First-principles data

UO2Br in Cmcm by r²SCAN+rVV10 => calculated minimum direct energy gap 1.03 eV, calculated electronic band gap E_g with SOC included 0.80 eV
gadolinium orthogallate in R3̄c by HSE06 (remark: doubtful) => harmonic mean of the directional hole effective masses 1.326 m0
ClCsO₆Pd in P312 by r²SCAN => calculated band gap 1.96 eV
AlAsIn₂P₂ in Cm by LDA => electron effective mass m* 0.07 m0
TiV2Ga in Cmcm by r²SCAN => slope of ln(magnetic moment) vs. ln(volume) 12.6
GeTe₄Ti in P2₁2₁2 by MACE-MPA-0 (machine-learned potential) => average volume per atom 28.7 Å³ per atom
Br₆CuTc in C2/m by HSE06 => calculated band gap 1.42 eV
Li₂Ni₂O₆Pd in C2/m by r²SCAN+U => energy separation to the next valence band of the same spin 0.19 eV
Al₃Au₄ in I4/mmm, +1.8% shear deformation between [110] and [001] by EAM (force field) (remark: doubtful: it relaxed to a cell whose proportions differ from the given one's by over 8%; without LO-TO splitting) => ω_max(Γ) 218 cm⁻¹
Ba2ZnHfS5 in Cmc21 by r²SCAN+rVV10 => hole mass along the a-axis 0.82 m0, hole mass parallel to the c-axis 1.5 m0, hole effective mass along [010] 2.4 m0
AuMgPdZr in F4̄3m by r²SCAN => per-atom electron population of the occupied Zr(4d) states 3.2, DOS-weighted average of E − E_F over occupied Zr 4d states -2.55 eV, per-atom electron population of the occupied Pd(4d) states 9.4, DOS-weighted average of E − E_F over occupied Pd 4d states -3.33 eV, per-atom electron population of the occupied Au(5d) states 9.6, DOS-weighted average of E − E_F over occupied Au 5d states -5.42 eV
BiO₄Te in C2, tellurium vacancy (VTe) by HSE06 (remark: further charges may be stable) => double acceptor level (-/2-) above E_v 1.99 eV, double acceptor level (-/2-) below E_c 1.75 eV